Simulation summary

crystal & space group & method & result \\
\hline
CsKF$_{2}$ & P4/mmm, No. 123 & PBEsol & volume of the conventional unit cell 92.98 Å³; number of formula units Z 1 \\
NbTiSiGe$_{3}$ & C2, No. 5 & PBEsol & volume of the conventional unit cell (12 atoms) 183.4 Å³ \\
In4AsP3 & Cc & GFN1-xTB (tight binding) & volume of the conventional unit cell (32 atoms) 862.1 Å³ \\
TiSbI3Br4 & P63mc & r2SCAN+D4 & volume of the conventional unit cell (18 atoms) 741.2 Å³ \\
PdCuH & P4/nmm, No. 129 & r²SCAN & volume of the conventional unit cell 59.46 Å³; number of atoms in the cell 6; volume per atom 9.910 Å³ \\
bismuth phosphate (BiPO$_{4}$) & Cmcm, No. 63 & SevenNet-l3i5 (machine-learned potential) & volume of the conventional unit cell 331.6 Å³; number of atoms in the cell 24 \\
TlInAs$_{2}$ & P4/mmm, No. 123 & MACE-MPA-0 (machine-learned potential) & volume of the conventional unit cell (Z = 1) 105.3 Å³; volume per atom 26.32 Å³ \\
GaZrNbO$_{6}$ & P4$_{2}$nm, No. 102 & r²SCAN & volume of the conventional unit cell (Z = 2) 207.5 Å³; volume per atom 11.53 Å³ \\